DFT results

PET-MAD-S 1.6 (machine-learned potential) run on PtCoO2 (space group R-3m) finished: cell volume (hexagonal axes, Z = 3) = 122.3 Å³, volume per atom = 10.19 Å³
PET-OMAD-S (machine-learned potential) run on InGaPSb (space group P4mm) finished: cell volume (4 atoms) = 94.64 Å³